{"formula": "CsNbN2", "sg": "Fd-3m", "xc": "DFT (r2SCAN)", "dE_g/dP [meV/GPa]": 30.1, "calculated dE_g/d ln V [eV]": -3.12, "calculated rate of change of the minimum vertical gap with the natural logarithm of volume [eV]": -3.15, "inverse volume compressibility [GPa]": 104}
{"formula": "La3ZnAlS7", "sg": "P63", "xc": "DFT (r2SCAN)", "dE_g/dP [meV/GPa]": -41.5, "calculated dE_g/d ln V [eV]": 2.40, "calculated rate of change of the minimum vertical gap with the natural logarithm of volume [eV]": 2.35, "inverse volume compressibility [GPa]": 57.7}
{"formula": "strontium selenate", "sg": "I41/a", "xc": "DFT (r2SCAN)", "dE_g/dP [meV/GPa]": 49.9, "calculated dE_g/d ln V [eV]": -3.81, "calculated rate of change of the minimum vertical gap with the natural logarithm of volume [eV]": -3.52, "inverse volume compressibility [GPa]": 76.4}
{"formula": "LaAuTe2", "sg": "Pbcm", "xc": "r²SCAN+rVV10", "dE_g/dP [meV/GPa]": -48.7, "calculated dE_g/d ln V [eV]": 2.39, "calculated rate of change of the minimum vertical gap with the natural logarithm of volume [eV]": 2.60, "inverse volume compressibility [GPa]": 49.0}
{"formula": "EuMgH4", "sg": "Cmc21", "xc": "DFT (r2SCAN)", "dE_g/dP [meV/GPa]": -41.1, "calculated dE_g/d ln V [eV]": 1.70, "calculated rate of change of the minimum vertical gap with the natural logarithm of volume [eV]": 1.15, "normalized volume derivative of the magnetic moment, (V/M)(dM/dV)": 0.01, "inverse volume compressibility [GPa]": 41.3}
{"formula": "Zn2Fe(PO4)2", "sg": "P-1", "xc": "r²SCAN+U", "dE_g/dP [meV/GPa]": -9.5, "calculated dE_g/d ln V [eV]": 1.14, "calculated rate of change of the minimum vertical gap with the natural logarithm of volume [eV]": 1.71, "normalized volume derivative of the magnetic moment, (V/M)(dM/dV)": -0.01, "inverse volume compressibility [GPa]": 120}
{"formula": "Cs2KCo(CN)6", "sg": "P21/c", "xc": "DFT (r2SCAN)", "dE_g/dP [meV/GPa]": 50.4, "calculated dE_g/d ln V [eV]": -0.86, "calculated rate of change of the minimum vertical gap with the natural logarithm of volume [eV]": -0.86, "inverse volume compressibility [GPa]": 17.1}
{"formula": "Cs3CrF7", "sg": "Pbam", "xc": "r²SCAN+U", "dE_g/dP [meV/GPa]": -35.6, "calculated dE_g/d ln V [eV]": 0.91, "calculated rate of change of the minimum vertical gap with the natural logarithm of volume [eV]": 0.90, "normalized volume derivative of the magnetic moment, (V/M)(dM/dV)": 0.03, "inverse volume compressibility [GPa]": 25.6}
{"formula": "Cu3GaAl2Se6", "sg": "C2", "xc": "DFT (r2SCAN)", "dE_g/dP [meV/GPa]": 69.9, "calculated dE_g/d ln V [eV]": -4.99, "calculated rate of change of the minimum vertical gap with the natural logarithm of volume [eV]": -4.99, "inverse volume compressibility [GPa]": 71.3}
{"formula": "C8H10Br3Cu2NO2", "sg": "P-1", "xc": "r²SCAN+rVV10", "dE_g/dP [meV/GPa]": 64.3, "calculated dE_g/d ln V [eV]": -1.01, "calculated rate of change of the minimum vertical gap with the natural logarithm of volume [eV]": -1.28, "inverse volume compressibility [GPa]": 15.7}
{"formula": "dipotassium imidodisulfate", "sg": "C2/c", "xc": "DFT (r2SCAN)", "dE_g/dP [meV/GPa]": 139, "calculated dE_g/d ln V [eV]": -3.86, "calculated rate of change of the minimum vertical gap with the natural logarithm of volume [eV]": -4.21, "inverse volume compressibility [GPa]": 27.7}
{"formula": "C12H9InO6", "sg": "Pmc21", "xc": "r²SCAN+rVV10", "dE_g/dP [meV/GPa]": -201, "calculated dE_g/d ln V [eV]": 4.57, "calculated rate of change of the minimum vertical gap with the natural logarithm of volume [eV]": 4.55, "inverse volume compressibility [GPa]": 22.8}
{"formula": "Sr3MnSn2O9", "sg": "P-3m1", "xc": "r²SCAN+U", "dE_g/dP [meV/GPa]": 48.7, "calculated dE_g/d ln V [eV]": -8.33, "calculated rate of change of the minimum vertical gap with the natural logarithm of volume [eV]": -8.13, "normalized volume derivative of the magnetic moment, (V/M)(dM/dV)": 0.53, "inverse volume compressibility [GPa]": 171}
{"formula": "BaPdF4", "sg": "I4/mcm", "xc": "DFT (r2SCAN)", "dE_g/dP [meV/GPa]": 7.4, "calculated dE_g/d ln V [eV]": -0.46, "calculated rate of change of the minimum vertical gap with the natural logarithm of volume [eV]": -0.46, "inverse volume compressibility [GPa]": 61.6}
{"formula": "CaSn4Te5", "sg": "I4/mmm", "xc": "r²SCAN+rVV10", "dE_g/dP [meV/GPa]": -56.9, "calculated dE_g/d ln V [eV]": 2.60, "calculated rate of change of the minimum vertical gap with the natural logarithm of volume [eV]": 2.61, "inverse volume compressibility [GPa]": 45.6}
{"formula": "Cs2KAgF6", "sg": "Fm-3m", "xc": "DFT (r2SCAN)", "dE_g/dP [meV/GPa]": 9.7, "calculated dE_g/d ln V [eV]": -0.36, "calculated rate of change of the minimum vertical gap with the natural logarithm of volume [eV]": -0.36, "normalized volume derivative of the magnetic moment, (V/M)(dM/dV)": 0.05, "inverse volume compressibility [GPa]": 37.1}